DFT results

Formula & Space group & Functional & Remark & Net moment per formula unit [μB] \\
\hline
Li2CoTiO4 & P2/m & r²SCAN+U & - & 0.00 \\
Ba₃Dy₄O₉ & R32 & PBE & 4f moments left out & 0.00 \\
Ni₄Au₅ & I4/mmm & r²SCAN & another spin order may be lower & 1.97 \\
Co(OH)Cl & P6₃mc & r²SCAN+rVV10 & - & 3.0 \\
Rb₃TiCl₆ & R3̄ & HSE06 & another spin order may be lower & 1.0 \\
Cs₂CeO₃ & Cmc2₁ & r²SCAN & - & 0.00 \\
MgScAlSe₄ & Imma & r²SCAN & - & 0.00 \\
Ba₁₀HgPtV₆O₂₄ & P6̄ & r²SCAN+U & - & 0.00 \\
chromium gallium carbide (Cr₂GaC) & C2/m & OFR2 & another spin order may be lower & 3.60 \\
LuMn₂Sn₂ & I4/mmm & PBEsol & not the ground state & 0.00 \\
CoNi2Zn & P4/mmm & PBEsol+SOC & other calculations of this phase find no net moment & 2.44 \\
K4Ti9Sb6Te6 & R-3m & r²SCAN+rVV10 & the magnetic order is undecided & 1.31 \\
BaAgO₂ & Ama2 & r²SCAN & - & 0.00 \\
Ru₃Ga & Fm3̄m & vdW-DF-C09 & another spin order may be lower & 1.26 \\
Ru₂Co₂Ag & I4mm & r²SCAN & doubtful; another spin order may be lower & 4.49 \\
KNa₂NbS₄ & P4̄2₁c & r²SCAN+rVV10 & - & 0.00 \\
AgRhS₂ & P2₁/m & r²SCAN & - & 0.00 \\
AgCuPdO₂ & P2 & r²SCAN & - & 0.00 \\
Li₃AuNi₂O₄ & Fddd & r²SCAN & - & 0.00 \\
BaSr2FeSn2O9 & P-3m1 & PBEsol+SOC & another spin order may be lower & 3.98 \\
Y₂AgCuO₄ & P6̄m2 & r²SCAN+rVV10 & - & 0.00 \\
Ti₃CrC₄ & P6₃/mmc & PBEsol & - & 0.00 \\
CdMn₂₃F₄₈ & P1 & r²SCAN+U & - & 5.00 \\
MoB₂O₆ & I4₁ & PBE & - & 0.00 \\
KMoReO₇ & Cmc2₁ & r²SCAN+U+rVV10 & - & 0.00 \\
Cu₂ReCl₆ & P3̄ & r²SCAN & - & 0.00 \\
BaBi₄O₆Br₂ & I4/mmm & r²SCAN+rVV10 & - & 0.00 \\
L12 MnPd₃ & - & PBE & other calculations of this phase find no net moment & 4.58 \\
Ti₆CN₅ & R32 & r²SCAN+rVV10 & another spin order may be lower & 3.34 \\
ZrFe₄Al & F4̄3m & r²SCAN & - & 7.48 \\
NaPd₂ & P6₃/mmc & r²SCAN & - & 0.00 \\
Ta4Cr & I4/m & r²SCAN & - & 0.00 \\